{"formula": "ZrTi3Cu2Au6", "sg": "I4mm", "xc": "PET-OMat-S (machine-learned potential)", "transverse acoustic velocity vT in polycrystalline form [km/s]": 1.808, "Debye temperature ΘD from the average sound velocity [K]": 236.9}
{"formula": "Zr3NiIr2Zn3", "sg": "P-62m", "xc": "r2SCAN", "bare plasma frequency ωpl [eV]": 3.93, "root-mean-square Fermi velocity [×10⁵ m/s]": 3.90, "product of electrical resistivity ρ and carrier mean free path λ [×10⁻¹⁶ Ω m²]": 13.6, "smallest principal plasma frequency [eV]": 3.03, "Drude plasma energy (maximum over directions) [eV]": 5.29, "resistivity–mean free path product along the best axis [×10⁻¹⁶ Ω m²]": 8.51}
{"formula": "ReMoS3Te", "sg": "P3m1", "xc": "optB88-vdW", "N(E) within ~0.2 eV of EF [states/eV per atom]": 0.429}
{"formula": "Ca2Rh2InSn3", "sg": "Cm", "xc": "r2SCAN", "Vzz(In) [×10²¹ V/m²]": 10.2, "EFG asymmetry parameter η at the In site": 0.16, "magnitude of e²qQ/h at the In site [MHz]": 190, "maximum indium nuclear quadrupole resonance (NQR) frequency [MHz]": 31.6}
{"formula": "Mg6BiSbN", "sg": "F-43m", "case": "ε_biax = +3% in the (001) plane", "xc": "LAK", "computed band gap [eV]": 0.00}
{"formula": "bridgmanite (magnesium metasilicate)", "sg": "Pnma", "case": "Er on the Mg site (Er_Mg), at the allowed chemical potentials that minimize its formation energy", "xc": "r2SCAN with HSE06 band edges", "remark": "further charges may be stable", "energy of defect formation with the Fermi level at the gap centre [eV]": 0.63}
{"formula": "MgHg2S2Se", "sg": "C2", "xc": "rev-vdW-DF2", "remark": "doubtful", "electron band mass [m0]": 0.36}
{"formula": "Co2Al2S5", "sg": "C2", "xc": "r2SCAN+rVV10", "remark": "the magnetic order is undecided", "maximum magnetic moment on an individual atom [μ_B]": 2.36, "magnetization [T]": 0.20, "lowest energy among non-FM spin configurations, referenced to FM [meV per magnetic atom]": -96}